DFT results

Sm$_{5}$AgS$_{8}$ in I$\bar{4}$ by r2SCAN -> volume of the unit cell (28 atoms) 610.7 Å³
SiTe2 in Fdd2 by HSE06 -> volume of the unit cell (Z = 24) 2876 Å³
Mg$_{3}$S$_{2}$Te in P$\bar{3}$m1 by optPBE-vdW -> volume of the unit cell (Z = 2) 248.6 Å³
Zr$_{3}$Tl in Pm$\bar{3}$n by PBEsol -> volume of the unit cell 174.2 Å³, number of atoms in the cell 8
HfGeSi$_{2}$O$_{8}$ in I$\bar{4}$m2 by PBEsol -> volume of the unit cell 242.5 Å³, number of atoms in the cell 24, volume per atom 10.10 Å³
Rb$_{2}$ZrSe$_{3}$ in Cmc2$_{1}$ by PBE -> volume of the unit cell 864.5 Å³, number of atoms in the cell 24, volume per atom 36.02 Å³
Al5AsTeSe3 in Imm2 by PET-OMAD-S (machine-learned potential) -> volume of the unit cell 404.1 Å³, number of formula units Z 2
PbMg$_{4}$SeTe$_{4}$ in I4/mmm by HISS -> volume of the unit cell (Z = 2) 534.7 Å³, volume per atom 26.73 Å³
Cd2Hg2SeS3 in C2 by HSE06 -> volume of the unit cell 425.0 Å³, number of formula units Z 2
Hg2BeTe3 in Imm2 by r2SCAN -> volume of the unit cell 366.4 Å³, number of formula units Z 2
Er2Ru3AuSn2 in P-4m2 by PET-OMat-S (machine-learned potential) -> volume of the unit cell (Z = 1) 148.3 Å³
GeSi3 in P3m1 by CHGNet 0.3.0 (machine-learned potential) -> volume of the unit cell 84.81 Å³, number of atoms in the cell 4
Zn$_{2}$HfGeO$_{6}$ in P2$_{1}$/c by r2SCAN -> volume of the unit cell 1008 Å³, number of atoms in the cell 80
Ba$_{7}$Mo$_{4}$O$_{19}$ in C2/m by r2SCAN -> volume of the unit cell (60 atoms) 888.6 Å³
silver titanate (Ag$_{2}$TiO$_{3}$) in P$\bar{1}$ by r2SCAN+U -> volume of the unit cell (24 atoms) 322.1 Å³, volume per atom 13.42 Å³
Sc$_{7}$Sb in Fm$\bar{3}$m by r2SCAN -> volume of the unit cell 766.1 Å³, number of atoms in the cell 32
Na$_{4}$H$_{3}$F in Pm$\bar{3}$m by PBEsol -> volume of the unit cell (Z = 1) 106.3 Å³
GaAl3N3As in P3m1 by r2SCAN+D3(BJ)-ATM -> volume of the unit cell (8 atoms) 104.4 Å³
K$_{3}$PrBi$_{2}$Se$_{6}$ in C2/m by r2SCAN+rVV10 -> volume of the unit cell (24 atoms) 727.7 Å³
FeSeS in Pmn2$_{1}$ by r2SCAN -> volume of the unit cell 89.70 Å³, number of formula units Z 2, volume per atom 14.95 Å³
CsSrCaO6Cl in R3 by r2SCAN -> volume of the unit cell (hexagonal axes, Z = 3) 463.4 Å³
BiRuO4 in P21/c by r2SCAN -> volume of the unit cell 302.6 Å³, number of atoms in the cell 24, volume per atom 12.61 Å³
Sr$_{2}$PdSe in R$\bar{3}$m by vdW-DF2 -> volume of the unit cell (hexagonal axes) 396.6 Å³, number of formula units Z 3
Zr$_{5}$GaSn$_{3}$ in P6$_{3}$/mcm by PET-MAD-S 1.6 (machine-learned potential) -> volume of the unit cell (Z = 2) 386.3 Å³, volume per atom 21.46 Å³